First-principles data

Q: What does SevenNet-l3i5+D3(BJ) (machine-learned potential) give for ordered Ba₀.₅Sr₀.₅O [P4/mmm]?
A: The conventional cell volume is 78.33 Å³, the number of atoms in the cell is 4 and the volume per atom is 19.58 Å³.

Q: What does r²SCAN+rVV10 give for C₁₈H₁₈Br₂N₂ [P2₁/c]?
A: The conventional cell volume (80 atoms) is 842.4 Å³.

Q: What does PET-OMAD-S (machine-learned potential) give for InTaO₄ [Cmcm]?
A: The conventional cell volume is 355.2 Å³ and the number of formula units Z is 4.

Task: estimate the GFN1-xTB (tight binding) result for SiGe [R3].
Answer: conventional cell volume (hexagonal axes) 510.6 Å³, number of formula units Z 12 and volume per atom 21.28 Å³

Q: What does r²SCAN+SOC give for RuP [Immm]?
A: The conventional cell volume is 109.1 Å³ and the number of formula units Z is 4.

Q: What does r²SCAN+rVV10 give for Cs2Sn3Se7 [P1]?
A: The conventional cell volume (12 atoms) is 405.4 Å³.

Task: estimate the DFT-PBEsol result for Ca₂Na₂SeTeF₂ [P4mm].
Answer: conventional cell volume 164.2 Å³, number of atoms in the cell 8 and volume per atom 20.52 Å³

Q: What does DFT-r2SCAN give for CaNi₂Zn₃ [P6/mmm]?
A: The conventional cell volume is 276.8 Å³, the number of formula units Z is 3 and the volume per atom is 15.38 Å³.

Q: What does DFT-r2SCAN give for AcNbO4 [P21/c]?
A: The conventional cell volume is 382.8 Å³, the number of formula units Z is 4 and the volume per atom is 15.95 Å³.

Q: What does DFT-r2SCAN give for SnHg4S2Te3 [I4mm]?
A: The conventional cell volume is 534.8 Å³ and the number of formula units Z is 2.

Q: What does PET-OMat-S+D3(BJ) (machine-learned potential) give for Hg₅Se₂Te₃ [C2]?
A: The conventional cell volume is 656.1 Å³ and the number of formula units Z is 2.

Q: What does DFT-r2SCAN give for In2SeS4 [I4/m]?
A: The conventional cell volume (Z = 2) is 346.6 Å³ and the volume per atom is 24.75 Å³.

Q: What does DFT-r2SCAN give for AgAl₂F₇ [P-1]?
A: The conventional cell volume is 250.6 Å³ and the number of atoms in the cell is 20.

Task: estimate the CHGNet 0.3.0 (machine-learned potential) result for Sr₂MnVO₆ [Fm-3m].
Answer: conventional cell volume (40 atoms) 475.2 Å³

Task: estimate the DFT-r2SCAN result for MgSi₃ [P-3].
Answer: conventional cell volume 792.4 Å³ and number of atoms in the cell 40

Q: What does PW91 give for KMgAs [P4/nmm]?
A: The conventional cell volume is 165.6 Å³ and the number of formula units Z is 2.